* orthorhombic MnRuAs (Pnma, #62): r2SCAN unit-cell volume (12 atoms) 180.0 Å³, volume per atom 15.00 Å³
* trigonal InGa₃Sb₃As (P3m1, #156): LDA unit-cell volume 222.6 Å³, number of formula units Z 1
* cubic Ag₃VSe₄ (P4̄3m, #215): PBEsol cell volume V (8 atoms) 220.2 Å³
* orthorhombic Ni₂TaCo₆Al₃ (Pmm2, #25): MACE-MPA-0 (machine-learned potential) volume of the unit cell (12 atoms) 143.8 Å³
* trigonal PbSi₁₁ (P3m1, #156): WC conventional cell volume 260.0 Å³, number of formula units Z 1
* rock-salt germanium selenide (Fm3̄m, #225): PBEsol unit-cell volume (8 atoms) 171.8 Å³, volume per atom 21.47 Å³
* tetragonal FeO(OH) (iron oxyhydroxide) (I4₁md, #109): r2SCAN volume of the unit cell (32 atoms) 315.2 Å³
* monoclinic SnGeSb₂Te₅ (Cm, #8): PBE cell volume (18 atoms) 598.1 Å³
* orthorhombic BaMg₂InGa (Fmm2, #42): r²SCAN+SOC volume of the conventional unit cell 556.0 Å³, number of formula units Z 4
* trigonal MnPtNi (P3m1, #156): PET-OMat-S (machine-learned potential) (remark: not the ground state) unit cell volume (Z = 1) 40.87 Å³
* orthorhombic Sr₃As₂ (strontium arsenide) (Pnma, #62): r²SCAN+rVV10 unit-cell volume 634.4 Å³, number of atoms in the cell 20
* rhombohedral CdMg₃Se₃Te (R3m, #160): PBEsol volume of the conventional unit cell (hexagonal axes) 677.7 Å³, number of formula units Z 3
* HfRuOsSi (F-43m): r2SCAN unit-cell volume (Z = 4) 234.9 Å³
* Ag2ZnSnS4 (I-42m): PET-OMAD-S (machine-learned potential) volume of the unit cell (16 atoms) 356.0 Å³
* rhombohedral Y₂In₂AlN₅ (R3̄m, #166): MACE-MPA-0 (machine-learned potential) cell volume V (hexagonal axes, Z = 3) 383.4 Å³
* hexagonal WPI (P6̄m2, #187): LDA cell volume V (Z = 2) 115.8 Å³
* monoclinic V₄CuAgGa₂ (Pm, #6): HSE06 unit cell volume 111.6 Å³, number of atoms in the cell 8
* Ga2S (P-3m1): r²SCAN+rVV10 cell volume (Z = 1) 55.08 Å³
* In4NAs3 (Pmm2): r2SCAN unit cell volume 197.1 Å³, number of atoms in the cell 8
* PbCdTe2 (P4/mmm): PET-OMat-S (machine-learned potential) volume of the conventional unit cell (Z = 2) 239.3 Å³
* tetragonal NbRh₂Al₃ (P4/mmm, #123): PET-OMat-S (machine-learned potential) conventional cell volume (6 atoms) 87.87 Å³
* tetragonal YRuZn₂ (I4/mmm, #139): PET-OMat-S (machine-learned potential) conventional cell volume 137.4 Å³, number of atoms in the cell 8
* monoclinic Hf₃NbC₂N₂ (Cm, #8): PET-MAD-S 1.6 (machine-learned potential) cell volume V 189.4 Å³, number of atoms in the cell 16
* trigonal Ir₇Rh₂ (P3̄1m, #162): HSE06 conventional cell volume 124.8 Å³, number of formula units Z 1
* Zr7Sn (Fm-3m): r2SCAN unit cell volume 729.0 Å³, number of atoms in the cell 32, volume per atom 22.78 Å³
* CaAgZnSi2 (I-4m2): PET-OMat-S (machine-learned potential) conventional cell volume 187.5 Å³, number of formula units Z 2
* Nd3Te4 (I-43d): r²SCAN0 cell volume 864.1 Å³, number of formula units Z 4
* cubic Sr₂AlVO₆ (Fm3̄m, #225): r2SCAN unit-cell volume 437.2 Å³, number of formula units Z 4
* tetragonal La₂AlCl (I4₁/amd, #141): r²SCAN+rVV10 unit cell volume 462.1 Å³, number of atoms in the cell 16, volume per atom 28.88 Å³
* monoclinic HgMgZnS₂Se (Pm, #6): MACE-MPA-0+D3(BJ) (machine-learned potential) volume of the conventional unit cell 282.6 Å³, number of formula units Z 2, volume per atom 23.55 Å³
* cubic Sc₃CdN (Pm3̄m, #221): r2SCAN unit cell volume 88.40 Å³, number of formula units Z 1, volume per atom 17.68 Å³
* triclinic C₃Se₈ (P1̄, #2): r²SCAN+rVV10 unit cell volume 518.5 Å³, number of formula units Z 2